Calculated properties

Task: estimate the PBE+D3(BJ) result for a sheet of 2H-TaS2 (space group P63/mmc) (5 layers).
Answer: cleaving energy 0.55 J/m^2

Task: estimate the r²SCAN+rVV10 result for rhombohedral ScI3 (scandium iodide) (space group No. 148).
Answer: magnetic moment 0.00 μB per atom

Q: What does DFT-PBEsol give for tetragonal SnSi11 (space group No. 115) (+2% equibiaxial strain in (001))?
A: The lattice parameter along the a axis is 3.984 Å, the c-axis lattice parameter is 16.31 Å, the mass density is 2.743 g/cm^3, the average nearest-neighbor distance ⟨dNN⟩ is 2.398 Å, the shortest Si–neighbor distance in the first coordination shell is 2.378 Å and the longest Si–X distance (X = first-shell neighbor) is 2.548 Å.

Q: What does DFT-HSE06 give for a free-standing 2D crystal of MoTe2 (molybdenum ditelluride) (bilayer, 0° twist, Te atop Te)?
A: The valence band maximum below the vacuum level is 5.19 eV.

Task: estimate the DFT-r2SCAN result for tetragonal FeCoNi2 (space group No. 82).
Answer: magnetic moment 1.53 μB per atom

Task: estimate the DFT-HSE06 result for cubic Tl3GaF6 (space group No. 225).
Answer: calculated band-gap energy 4.24 eV

Q: What does r²SCAN, of the electrons alone give for monoclinic NbICl4 (space group No. 15)?
A: The birefringence Δn is 0.547 and the refractive index (RI) is 2.205.

Task: estimate the GFN1-xTB (tight binding) result for tetragonal Al2GaP2As (space group No. 119).
Answer: C44 45.90 GPa, Poisson's ratio (Voigt–Reuss–Hill average) 0.281, empirically predicted hardness HV 5.306 GPa, longitudinal sound speed in the polycrystalline material 5.901 km s⁻¹, isotropic aggregate VS 3.259 km s⁻¹ and elastic Debye temperature θD 387.1 K

Task: estimate the DFT-PBE result for orthorhombic LaMgB8 (space group No. 47).
Answer: magnetic moment 0.00 μB per atom

Q: What does DFT-r2SCAN give for tetragonal Ti2MoAl (space group No. 123)?
A: The mass density is 5.66 g/cm^3, the formation energy ΔEcp relative to the most competing phases is -17 meV/atom, the E_coh is 5.01 eV/atom and the density of states at the Fermi level is 0.58 per eV per atom.

Task: estimate the DFT-PBE result for rhombohedral La3RhTe4 (space group No. 160).
Answer: mass density 5.89 g/cm^3, formation energy ΔEcp relative to the most competing phases 75 meV/atom and E_coh 4.86 eV/atom

Q: What does DFT-r2SCAN give for La2Ti2Ge2O11 (space group Cm)?
A: The magnetic moment is 0.00 μB per atom.

Q: What does r²SCAN+U give for FeTiO3 (space group P1)?
A: The mass density is 4.74 g/cm^3 and the formation energy ΔEcp relative to the most competing phases is 30 meV/atom.
In the lab, FeTiO3 (R-3) shows a density of 4.75 g/cm³ (298 K).

Q: What does DFT-r2SCAN give for tetragonal ordered MgSn0.5Si0.5P2 (space group No. 82)?
A: The ΔHf is -0.47 eV/atom.

Task: estimate the r²SCAN+rVV10 result for SrScF5 (space group C2/c).
Answer: mass density 3.20 g/cm^3 and E_coh 5.76 eV/atom

Task: estimate the PET-MAD-S 1.6+D3(BJ) (machine-learned potential) result for a free-standing 2D crystal of HfS2 (hafnium disulfide) (bilayer, 0° twist, S atop S).
Answer: adhesion energy between the two layers 0.222 J/m^2